trigonal RaInO<sub>6</sub>I (P312, trigonal) | r2SCAN | wavenumber of the lowest-lying optical phonon at the Brillouin zone centre (negative if imaginary): 77.96 cm-1 | ε<sub>∞</sub> (isotropic average): 3.194 | n<sub>avg</sub> (long-wavelength limit, mean over directions): 1.787